DFT results

Measurements on Zn2GeO4 (R-3) find a band gap of 4.68 eV.
Q: What does HSE give for willemite-type zinc germanate (using the r²SCAN-relaxed structure)?
A: The calculated electronic band gap is 4.08 eV.

Q: What does r2SCAN+rVV10 give for C12H15NOS (P-1)?
A: The conduction-band effective mass is 2.70 m₀.

Q: What does HSE give for a 2D sheet of ZrPtSSe3?
A: The calculated widest band gap in the vicinity of the Fermi level is 1.383 eV and the calculated occupied-unoccupied gap is 1.383 eV.

Task: estimate the SevenNet-l3i5 (machine-learned potential) result for Ni2GaSnAl (P21/m).
Answer: Hill-averaged shear modulus GH 31.32 GPa, Young's modulus (Voigt–Reuss–Hill average) 86.27 GPa, highest zone-center phonon frequency of the computed cell 290.0 1/cm, energy relative to the P2/m ordering 0.071 meV/atom, VRH Poisson's ratio 0.377 and longitudinal acoustic velocity (polycrystalline average) 4.699 km/s

Q: What does DD-RSH-CAM give for Sn on In's site in CuIn3P2Te2 (P-4m2) (site 1d at 0 0 0.5)?
A: The (+1/0) charge transition level above the VBM is 0.97 eV and the (+1/0) charge transition level below the CBM is 0.00 eV.

Task: estimate the r²SCAN result for In2AlGaTe4 (P1).
Answer: formation energy per atom -0.37 eV per atom

Q: What does HSE give for orthorhombic Sr3BiO3Cl3 (Pnma, no. 62)?
A: The calculated electronic band gap is 5.21 eV.

Q: What does r²SCAN give for tetragonal Na3CmF8 (I4/mmm, no. 139)?
A: The average Bader volume of Na is 7.9 Å^3, the average QTAIM atomic volume of Cm is 13.8 Å^3 and the average Bader volume of F is 14.6 Å^3.

Task: estimate the GGA-PBEsol result for tetragonal ordered Ga0.2Al0.8P (I-4, no. 82).
Answer: lowest optical-branch frequency at the BZ center (negative for an imaginary mode) 131.6 1/cm, average high-frequency dielectric constant 8.730, direction-averaged lattice contribution to the thermal conductivity at 300 K 35.63 W/m-K, in-plane (⊥ c) lattice thermal conductivity at 300 K 35.96 W/m-K, lattice thermal conductivity in the c direction at 300 K 34.96 W/m-K and isotopically pure lattice thermal conductivity κ_pure at 300 K, averaged over x, y and z 36.30 W/m-K

Q: What does r²SCAN give for hexagonal LaMg2 (P6_3/mmc, no. 194)?
A: The relative increase in electrical resistivity with temperature at 300 K is 0.34 % per K, the specific electrical resistance at 77 K is 33 μΩ·cm, the 300 K resistivity of a 8 nm line along the most conductive of the three axes is 170 μΩ·cm, the current-weighted electron mean free path at 300 K is 2.1 nm, the Drude relaxation time at 300 K is 5.3 fs and the carrier thermal conductivity at 300 K according to the Wiedemann–Franz law is 4.8 W/m-K.

Task: estimate the r²SCAN result for Co4PdGa2Al3 (P4/mmm).
Answer: density 7.72 g/cm3, ΔE vs. competing phases 29 meV/atom, cohesive energy (E_coh) 4.41 eV per atom and DOS at the Fermi level 0.32 per eV per atom

Task: estimate the r²SCAN result for orthorhombic La2Al3Si4 (Cmce, no. 64).
Answer: ħω_p 3.18 eV, root-mean-square Fermi velocity 4.92 ×10⁵ m/s, product of electrical resistivity ρ and carrier mean free path λ 27.6 ×10⁻¹⁶ Ω m², smallest principal plasma frequency 1.98 eV, ħω_p (max) 4.48 eV and ρ × λ (best axis) 17.1 ×10⁻¹⁶ Ω m²

Task: estimate the r2SCAN+rVV10 shifted to the HSE06 gap result for Cs2TiIBr5 (I4mm).
Answer: calculated absorption onset energy minus bandgap 0.07 eV, photon energy at which the direct absorption coefficient reaches 10 μm⁻¹ 2.55 eV, absorption coefficient at 589 nm from direct transitions 0.00 per μm and ideal solar cell efficiency for a 0.5 μm thick absorber with direct absorption only 17.4 %

Q: What does r²SCAN give for monoclinic Pd8GaSi2 (C2/m, no. 12)?
A: The elastic tensor component C44 is 70.1 GPa, the elastic tensor component C55 is 32.0 GPa, the elastic tensor component C66 is 59.8 GPa, the elastic tensor component C15 is -16.9 GPa, the elastic tensor component C25 is 6.9 GPa and the elastic tensor component C35 is -2.2 GPa.

Q: What does r²SCAN give for a neutral missing Y atom (v_{Y}) in orthorhombic Y3Ge5 (Fdd2, no. 43) (Wyck. 16b, frac. coords. 0.01 0.17 0.51, Y-rich environment)?
A: The E_f is 3.58 eV.

Task: estimate the r²SCAN result for KNbO2 (P63/mmc) (temperature: 300).
Answer: lattice thermal conductivity along the c axis at 300 K (BTE, r2SCAN) 9.93 W/m-K